DFT results

## tetragonal Sc2Ca3O6 (I4/mmm)
HSE06+BSE results
binding energy of the lowest direct exciton: 0.730 eV
refractive index at 589 nm with excitons: 1.985

## triclinic Al24Pt9Y4 (P-1)
r²SCAN results
electrons outside the atoms per formula unit: 0.56

## monoclinic Ir3Co8FeB4 (Pm)
r²SCAN results
largest atomic moment: 2.88 μB
magnetisation: 1.16 T
size of the spin polarisation at Fermi level: 64 %
lead of parallel spins over the best other order: 10 meV per magnetic atom

## orthorhombic AlBe3PSe3 (Pmc2_1)
HSE06 results
volume: 17.9 Å³/atom

## tetragonal SnPd2Y5 (I4/mcm)
r²SCAN results
mean Bader charge (Y): 1.41 e
mean Bader charge (Pd): -2.18 e
mean Bader charge (Sn): -2.46 e

## rhombohedral ZnFeLa2O6 (R-3), at 5 GPa
PBEsol+SOC results
density of states within about 0.2 eV of the Fermi level: 0.551 states/eV per atom
largest spin moment on one atom: 1.680 μB
largest orbital moment on one atom, in size: 0.064 μB

## monoclinic Zn3AgCa2 (Cm)
r²SCAN results
density: 5.02 g/cm³
energy above competing phases: 1 meV/atom
cohesive energy: 2.22 eV/atom
states at Fermi level: 0.55 per eV per atom

## Ga3AlSe4 (P63mc)
r²SCAN+rVV10 results
formation energy: -0.72 eV/atom

## tetragonal HgAg2SiSe4 (I-42m), (001) facet, terminated by half a layer of Ag over 2 Se
r²SCAN+rVV10 results
calculated gap at face: 0.31 eV

## hexagonal V2Nb (P6_3/mmc)
r²SCAN results
states at the Fermi level: 0.84 per eV per atom

## rhombohedral HfBi2CaO6 (R3)
r²SCAN results
largest longitudinal e: 4.67 C/m²
size of hydrostatic d: 40.1 pC/N
largest longitudinal g: 154 mV m/N
largest thickness coupling k2: 47.0 %
largest shear thickness coupling k2: 74.7 %
largest clamped film e31f: 7.24 C/m²

## rhombohedral GdKSe2 (R-3m)
PBEsol results
volume: 28.7 Å³/atom

## monoclinic Fe5Ge (C2/m)
PBEsol results
magnetic moment: 1.64 μB/atom

## pyrite-type GeN2, germanium-site vacancy, in equilibrium with the phases into which the crystal would decompose
r²SCAN with HSE06 band edges results
formation energy with Fermi level at valence band top (charge -1): 7.31 eV
formation energy with Fermi level at valence band top (charge -3): 9.37 eV
formation energy with Fermi level at valence band top (charge -4): 11.19 eV

## Np2H2TeS (P-3m1)
r²SCAN results
field gradient Vzz (H): -0.43 ×10²¹ V/m²
field gradient's asymmetry (H): 0.00
quadrupole coupling size (H): 0.030 MHz
highest NQR line (H): 0.023 MHz
field gradient Vzz (Te): 10.1 ×10²¹ V/m²
field gradient's asymmetry (Te): 0.00

## RuNi6Cu (P4/mmm)
PBEsol results
transverse speed of sound in a polycrystal: 3.234 km/s
elastic Debye temperature: 486.5 K

## tetragonal TaHfVC3 (I4mm), (100) facet, 4.7 Å film
HSE06 results
calculated band gap: 0.00 eV

## orthorhombic VNbS2 (Pnma)
r²SCAN results
plasma frequency: 1.17 eV
rms Fermi velocity: 2.20 ×10⁵ m/s
resistivity times mean free path: 86.4 ×10⁻¹⁶ Ω m²
lowest plasma frequency: 0.50 eV
highest plasma frequency: 1.54 eV
resistivity times mean free path along best axis: 60.8 ×10⁻¹⁶ Ω m²

## La3Zn3Al (C2/m)
r²SCAN results
nearest neighbours (Zn–Zn): 2.50 Å
nearest neighbours (Zn–Al): 2.58 Å
nearest neighbours (La–Zn): 3.13 Å
nearest neighbours (La–Al): 3.17 Å

## monoclinic Ag2Rb3CsSb2 (Pm)
HSE06 results
calculated least direct gap: 1.70 eV
calculated band gap with spin-orbit coupling: 1.68 eV
calculated least direct gap with spin-orbit coupling: 1.68 eV

## trigonal CrAlF6 (P-31c)
r²SCAN+U results
distance to the next valence band of its spin: 0.01 eV

## tetragonal VTl2CsSe4 (I-42m)
r²SCAN+rVV10 shifted to the HSE06 gap results
refractive index at long wavelengths: 2.67
electronic permittivity: 7.12
refractive index at 589 nm: 3.12
birefringence at long wavelengths: 0.367
birefringence at 589 nm: 0.636
onset of direct absorption at 1 per μm: 2.42 eV

## orthorhombic FeMgF4 (Cmmm)
r²SCAN+U and HSE06 results
static dielectric constant: 6.0

## Ca2Pd3AgGe4 (P-4m2)
r²SCAN results
formation energy: -0.57 eV/atom

## trigonal Mg4CaSrN4 (P-3m1)
HSE06 results
calculated band gap: 3.07 eV

## orthorhombic In4IrEu (Cmcm)
r²SCAN results
colour CIELAB (L*): 81
colour CIELAB (a*): 0.00
colour CIELAB (b*): 2
colour CIELAB (C*): 2

## monoclinic Sc2YCaSe4 (P2/m)
r²SCAN results
elastic constant (C44): 62.6 GPa
elastic constant (C55): 62.9 GPa
elastic constant (C66): 46.6 GPa
elastic constant (C15): -23.1 GPa
elastic constant (C25): 24.9 GPa
elastic constant (C35): -0.2 GPa

## tetragonal YGdO2Br2 (P4mm)
r²SCAN+rVV10 shifted to the HSE06 gap results
refractive index at long wavelengths: 1.98
electronic permittivity: 3.94
refractive index at 589 nm: 2.02
birefringence at long wavelengths: 0.086
birefringence at 589 nm: 0.091
Abbe number: 39

## Y8PtGa2 (C2/m)
r²SCAN results
states at the Fermi level per eV per atom of its element (Y 4d): 0.79
states at the Fermi level per eV per atom of its element (Pt 5d): 0.19
states at the Fermi level per eV per atom of its element (Ga 4s): 0.015
states at the Fermi level per eV per atom of its element (Ga 4p): 0.23

## monoclinic ZnHgS2 (Cm), substitutional iron impurity at the zinc site, site 2a at 0.49 0 0.48
r²SCAN with HSE06 band edges results
remark: further charges may be stable
emission width at 300 K (hole capture at charge 0): 0.29 eV

## hexagonal ZnNb4C2Sb (P-6m2)
r²SCAN results
interband ε2 (0.5 eV): 52
interband ε2 (0.75 eV): 53
interband ε2 (1 eV): 43
interband ε2 (1.25 eV): 35
interband ε2 (1.5 eV): 30
interband ε2 (2 eV): 21

## monoclinic GaInHf4 (C2/m), on the lattice of Ti4InGa
r²SCAN results
remark: doubtful: it relaxed to a cell whose proportions differ from the given one's by over 8%
calculated band gap: 0.00 eV